Calculations on CsAgPaTe4 in P2_1/m, No. 11 with r2SCAN+rVV10 yield a cell volume V (14 atoms) of 474.5 Å³ and a volume per atom of 33.89 Å³.
Calculations on WGaSi in C2, No. 5 with DFT-r2SCAN yield a unit-cell volume (36 atoms) of 513.0 Å³.
With DFT-r2SCAN, we obtain for NiZr2Se4 in Cm, No. 8 a volume of the conventional unit cell (Z = 2) of 307.3 Å³ and a volume per atom of 21.95 Å³.
Calculations on Zr2TiSSe5 in Cm with r2SCAN+D3(BJ) yield a volume of the unit cell of 429.5 Å³ and a number of formula units Z of 2.
With DFT-HSE06, we obtain for PtSi4C4Sn in P3m1, No. 156 a volume of the conventional unit cell of 126.2 Å³ and a number of formula units Z of 1.
Calculations on Ca3Ni8Ag in R3m, No. 160 with DFT-r2SCAN yield a volume of the conventional unit cell (hexagonal axes, Z = 3) of 519.5 Å³.
With DFT-r2SCAN, we obtain for Ge2N2O in Cmc2_1, No. 36 a volume of the unit cell (20 atoms) of 277.0 Å³ and a volume per atom of 13.85 Å³.
Calculations on BaCuTe2 in I-4m2, No. 119 with SevenNet-l3i5 (machine-learned potential) yield a volume of the conventional unit cell of 245.5 Å³, a number of formula units Z of 2 and a volume per atom of 30.69 Å³.